LiBiO2 (P4/nmm) by rev-vdW-DF2 → volume of the unit cell (8 atoms) 111.8 Å³, volume per atom 13.97 Å³
rock-salt YSb (Fm-3m) by PET-OMat-S (machine-learned potential) → volume of the unit cell 239.2 Å³, number of atoms in the cell 8, volume per atom 29.90 Å³